DFT results

formula, space group, method, magnetic moment [μB/formula unit]
MgFeGaO4, Imma, r2SCAN+U, 0.00